Simulation summary

orthorhombic Ca2CuO3 (Immm) was studied in vdW-DF2, where its volume of the unit cell equals 160.2 Å³, its number of formula units Z equals 2 and its volume per atom equals 13.35 Å³.